First-principles data

- AlCoBe3LaO7 in P31c, No. 159: r2SCAN+U largest site-resolved magnetic moment 2.62 μB, saturation magnetization 0.00 T, magnetic energy difference ΔE = E_other − EFM (lowest-energy other order) -1 meV per magnetic atom
- Al2ZnY2 in C2/m, No. 12: r²SCAN formation enthalpy -0.5 eV atom⁻¹
- Ir2Ni3La in Cmmm, No. 65: r²SCAN (ρλ)_max (worst transport axis) 14.0 ×10⁻¹⁶ Ω m²
- CuIr2Y2 in Immm, No. 71: r²SCAN Y 4d electron count per atom (filled states) 2.0, DOS-weighted average of E − EF over occupied Y 4d states -2.81 eV, Ir 5d electron count per atom (filled states) 8.2, DOS-weighted average of E − EF over occupied Ir 5d states -2.67 eV, Cu 3d electron count per atom (filled states) 9.7, DOS-weighted average of E − EF over occupied Cu 3d states -2.85 eV
- PtMnTe4 in C2/m, No. 12: r2SCAN+rVV10 largest sphere-integrated spin magnetic moment 3.76 μB
- NbMn4Mg in F-43m: r²SCAN lowest zone-centre optic mode frequency (negative when imaginary) -60.02 cm^-1
- hcp Ru in P63/mmc, +1.5% uniaxial strain along [11-20]: HSE06 density of states N(E) averaged over approximately EF ± 0.2 eV 0.602 states/eV per atom, mean Fermi velocity ⟨vF⟩ 8.984 10⁵ m/s
- ordered Ga0.5Al0.5Te0.125Se0.875 in P3m1, No. 156: r2SCAN+D3(BJ) a-axis lattice constant 3.792 Å, unit-cell edge length c 32.67 Å
- Sn2GeTe3 in Pnma, No. 62: r2SCAN+rVV10 κL along a at 300 K (BTE, r2SCAN) 0.58 W m⁻¹ K⁻¹, lattice contribution to the thermal conductivity along b at 300 K (Boltzmann transport, r2SCAN meta-GGA) 1.59 W m⁻¹ K⁻¹, phonon thermal conductivity along the c axis at 300 K from r2SCAN Boltzmann transport calculations 0.95 W m⁻¹ K⁻¹, phonon mean free path at which the normalized cumulative κL reaches 0.5 (BTE with r2SCAN, T = 300 K) 15.4 nm, average LTC at 300 K excluding isotope scattering, from r2SCAN Boltzmann transport calculations 1.06 W m⁻¹ K⁻¹, four-phonon scattering fraction for heat-carrying modes at 300 K from the Boltzmann transport equation with r2SCAN 15.9 %
- Sn2CeLiBr8 in P2/m, No. 10: r2SCAN+U shifted to the HSE06 gap n(589 nm) at 9° from the a axis 2.05, refractive index nb at 589 nm 2.05, refractive index (589 nm, nearly ⊥ ab plane) 2.07
- IrRhMn2 in I4/mmm, No. 139: r²SCAN net magnetization 0.0 μB per atom
- RhCoRu2Hf8 in I4/mmm, No. 139: MACE-MPA-0 (machine-learned potential) formation enthalpy -0.5 eV atom⁻¹
- SnCaSr in Pnma, No. 62: LMBJ calculated energy band gap 0.6 eV
- ZrLi2Cs2Se4 in C222, No. 21: PBEsol (remark: without LO-TO splitting) ω_max(Γ) 404 cm^-1
- TiZrSb in P4/nmm, No. 129: r²SCAN Vzz at the Zr nucleus -5.11 ×10²¹ V/m², zirconium electric field gradient (EFG) asymmetry parameter 0.05, magnitude of the Zr quadrupole coupling constant 21.7 MHz, frequency of the uppermost Zr NQR line 6.52 MHz, Vzz at the Ti nucleus 1.42 ×10²¹ V/m², titanium electric field gradient (EFG) asymmetry parameter 0.15
- NbCoIrZn in F-43m: r²SCAN bulk modulus 218 GPa
- Cu2GaAlSe2S2 in C2, Se vacancy: r2SCAN with HSE06 band edges number of unpaired electrons in the +2 charge state 0.00, number of unpaired electrons in the 0 charge state 0.00, number of unpaired electrons in the -1 charge state 1, number of unpaired electrons in the -2 charge state 0.00
- FeNiTe2 in P-4m2, No. 115: r2SCAN+rVV10 magnitude of the Ni spin magnetic moment with spin-orbit coupling 0.00 μB, magnitude of the Fe spin magnetic moment with spin-orbit coupling 3.03 μB, total spin magnetization with SOC 0.00 μB per formula unit
- Nb4BC2 in Cmcm, No. 63: r²SCAN imaginary part of the dielectric constant due to interband transitions at 3 eV 15, imaginary part of the dielectric constant due to interband transitions at 5 eV 13
- La3Sn2Ge2 in Immm: r²SCAN volume-normalised absorption cross-section of a small spherical particle in water over 400–700 nm 14 μm²/μm³, volume-normalised absorption cross-section of a small spherical particle in water over 700–1350 nm 6.5 μm²/μm³
- AuAgY2Te in P-6m2, No. 187, at 3 gigapascals: HISS density of states N(E) averaged over approximately EF ± 0.2 eV 0.737 states/eV per atom
- Cu3YTe3 in R-3, No. 148: r²SCAN Vzz at the Y nucleus 0.60 ×10²¹ V/m², yttrium electric field gradient (EFG) asymmetry parameter 0.00, Vzz at the Cu nucleus 1.35 ×10²¹ V/m², copper electric field gradient (EFG) asymmetry parameter 0.94, magnitude of the Cu quadrupole coupling constant 7.18 MHz, frequency of the uppermost Cu NQR line 4.09 MHz
- ordered ZrNiPdIn0.5Al0.5 in P-4m2, No. 115: r²SCAN CIE 1976 lightness 73, CIE 1976 a* coordinate -2, b* (CIELAB color) 3, C* value in CIELAB color space 3
- R-3m Sb2Te3(0001) on F-43m CdS(111)A: r2SCAN+rVV10 work of separation W_sep 0.37 J m⁻², minimum distance across the interface d_min 3.18 Å, interface dipole Δ -0.45 eV